YRh₄Zn₃ (P4/mmm) / DFT (r2SCAN) / E above hull: 26 meV/atom / cohesive energy: 4.33 eV per atom / N(EF): 0.45 per eV per atom / bare electronic specific heat coefficient γ: 8.48 mJ/(mol K²) / volumetric mass density: 9.75 g/cm³
Ca₃Cu₂Ge₄ (C2/m) / DFT (r2SCAN) / E above hull: 37 meV/atom / cohesive energy: 3.82 eV per atom / N(EF): 0.36 per eV per atom / bare electronic specific heat coefficient γ: 7.65 mJ/(mol K²) / volumetric mass density: 4.91 g/cm³
RbCuCrTe2Se (P21/m) / r²SCAN+rVV10 / E above hull: 56 meV/atom / cohesive energy: 3.38 eV per atom / N(EF): 0.29 per eV per atom / bare electronic specific heat coefficient γ: 4.08 mJ/(mol K²) / volumetric mass density: 5.44 g/cm³ / E_form (SOC): -0.642 eV per atom
ScIrIn (P6̄2m) / DFT (r2SCAN) / E above hull: 50 meV/atom / cohesive energy: 5.25 eV per atom / N(EF): 0.60 per eV per atom / bare electronic specific heat coefficient γ: 4.26 mJ/(mol K²) / volumetric mass density: 10.47 g/cm³ / E_form (SOC): -0.726 eV per atom